Calculated properties

Q: What does BEEF-vdW give for 1T-tantalum(IV) selenide?
A: The unit cell volume is 71.04 Å³ and the number of formula units Z is 1.

Task: estimate the r2SCAN result for Na3SF (space group Pnma).
Answer: unit-cell volume (Z = 4) 342.6 Å³

Q: What does PBEsol give for Hf2MoRu (space group P4/mmm)?
A: The volume of the conventional unit cell (4 atoms) is 68.32 Å³ and the volume per atom is 17.08 Å³.

Q: What does r2SCAN+rVV10 give for As2SeOBr2 (space group Pm)?
A: The unit-cell volume (Z = 1) is 145.9 Å³.

Q: What does r2SCAN+rVV10 give for Li3Ag9Au4Te8 (space group C2)?
A: The unit cell volume is 1108 Å³ and the number of formula units Z is 2.

Task: estimate the HSE06 result for LaHgHfSb3 (space group P21/m).
Answer: unit cell volume 327.2 Å³ and number of formula units Z 2

Task: estimate the r2SCAN result for Ba3HfSn2O9 (space group P-3m1).
Answer: conventional cell volume (15 atoms) 213.7 Å³

Q: What does HSE06 give for NbRuIr (space group P63/mmc)?
A: The conventional cell volume (Z = 2) is 90.63 Å³.

Task: estimate the r2SCAN result for Y4TeS2 (space group Cmcm).
Answer: unit cell volume (28 atoms) 692.7 Å³

Task: estimate the r2SCAN result for Ca2MnOsO6 (space group P21/m).
Answer: unit cell volume 226.4 Å³ and number of formula units Z 2

Q: What does r2SCAN give for CaScMgIn (space group F-43m)?
A: The unit cell volume is 404.6 Å³ and the number of atoms in the cell is 16.

Task: estimate the PBEsol result for SrMgZnAl2 (space group Imm2).
Answer: cell volume V (10 atoms) 222.2 Å³

Task: estimate the r2SCAN result for TiWPt2Si4 (space group P2/m).
Answer: unit cell volume 118.4 Å³, number of atoms in the cell 8 and volume per atom 14.80 Å³

Q: What does r2SCAN give for Bi3CuNb12O36 (space group P1)?
A: The volume of the conventional unit cell is 669.8 Å³ and the number of atoms in the cell is 52.

Q: What does r2SCAN give for Sr2ZrMoO6 (space group P21/c)?
A: The volume of the conventional unit cell (20 atoms) is 266.6 Å³.

Q: What does HSE06 give for V3RuN (space group Pm-3m)?
A: The cell volume (Z = 1) is 57.65 Å³ and the volume per atom is 11.53 Å³.

Task: estimate the PET-OMat-S (machine-learned potential) result for CoNi2Cu2 (space group R-3m).
Answer: unit cell volume (hexagonal axes, Z = 3) 167.3 Å³

Q: What does PET-OMat-S (machine-learned potential) give for CdZnSe2 (space group Pmc21)?
A: The unit cell volume is 213.0 Å³, the number of formula units Z is 2 and the volume per atom is 26.62 Å³.

Q: What does PBEsol give for NaLi2Se3S6 (space group Imm2)?
A: The cell volume is 493.3 Å³, the number of formula units Z is 2 and the volume per atom is 20.56 Å³.

Q: What does PET-OMat-S+D3(BJ) (machine-learned potential) give for Na2Bi2S3Se (space group Imm2)?
A: The unit-cell volume is 376.0 Å³ and the number of formula units Z is 2.

Task: estimate the r2SCAN-L result for Hf4SnC2As (space group P-6m2).
Answer: unit cell volume 133.0 Å³, number of atoms in the cell 8 and volume per atom 16.62 Å³

Task: estimate the HSE06 result for Pt4Co4Ga (space group I4/mmm).
Answer: unit cell volume 253.7 Å³, number of atoms in the cell 18 and volume per atom 14.09 Å³

Task: estimate the SOGGA11 result for BaAs2P (space group C2/m).
Answer: unit-cell volume (Z = 4) 418.3 Å³

Task: estimate the PET-OMat-S (machine-learned potential) result for In3AlP3Sb (space group Pmm2).
Answer: volume of the unit cell 216.4 Å³, number of formula units Z 1 and volume per atom 27.05 Å³